Simulation summary

With r2SCAN's bands fitted to HSE06's (with spin-orbit coupling), we obtain for ordered MgTe0.25Se0.75 (R3m) an input bandgap (HSE06+SOC) of 2.17 eV.
With r2SCAN's bands fitted to HSE06's (with spin-orbit coupling), we obtain for AgScS2 (R-3m) (temperature: 600, bands: hse06, carriers: holes, doping: 19) an input bandgap (HSE06+SOC) of 2.45 eV.
With r2SCAN's bands fitted to HSE06's (with spin-orbit coupling), we obtain for Zn11SiSb10 (P1) (temperature: 600, bands: hse06, carriers: holes, doping: 19) an input bandgap (HSE06+SOC) of 0.39 eV.
Calculations on Ag2Ga2TeS3 (C2) with r2SCAN's bands fitted to HSE06's (with spin-orbit coupling) yield an input bandgap (HSE06+SOC) of 1.92 eV.
Calculations on chalcopyrite lithium gallium telluride with r2SCAN's bands fitted to HSE06's (with spin-orbit coupling) yield an input bandgap (HSE06+SOC) of 2.24 eV.
Calculations on KNaAl2Sb8 (Pmn21) (temperature: 600, bands: hse06, carriers: electrons, doping: 19) with r2SCAN's bands fitted to HSE06's (with spin-orbit coupling) yield an input bandgap (HSE06+SOC) of 0.65 eV.
Calculations on ordered CdSb0.5As0.5 (P212121) (temperature: 600, bands: hse06, carriers: electrons, doping: 19) with r2SCAN's bands fitted to HSE06's (with spin-orbit coupling) yield an input bandgap (HSE06+SOC) of 0.35 eV.
Calculations on ordered Mg0.2Zn0.8Te (I-4) (temperature: 900, bands: hse06, carriers: electrons, doping: 19) with r2SCAN's bands fitted to HSE06's (with spin-orbit coupling) yield an input bandgap (HSE06+SOC) of 2.19 eV.